First-principles data

We ran r2SCAN meta-GGA on Rh4AgIn5 (space group R-3m) and found that its unit cell volume (hexagonal axes) is 1585 Å³, its number of atoms in the cell is 90 and its volume per atom is 17.61 Å³.
We ran GGA-PBEsol on Y3Ni13B2 (space group P6/mmm) and found that its unit cell volume is 221.9 Å³ and its number of atoms in the cell is 18.
We ran BLYP on alpha-NiS and found that its unit cell volume (4 atoms) is 57.56 Å³.
We ran DFT-LDA on Ag4TiSe2S2 (space group P-421m) and found that its unit cell volume is 382.9 Å³ and its number of formula units Z is 2.
When AuAgCu4Y6 (space group I4/mmm) is calculated with GGA-PBEsol, the unit cell volume is 502.9 Å³ and the number of atoms in the cell is 24.
When HfZnO3 (space group R3c) is calculated with r2SCAN+D3(BJ)-ATM, the unit cell volume (hexagonal axes, 30 atoms) is 344.3 Å³.
When Zr2NaScO6 (space group I-42m) is calculated with SevenNet-l3i5 (machine-learned potential), the unit cell volume is 259.9 Å³, the number of formula units Z is 2 and the volume per atom is 12.99 Å³.
When Sr2MgUO6 (space group P21/c) is calculated with HSE06 hybrid DFT, the unit cell volume is 274.4 Å³ and the number of formula units Z is 2.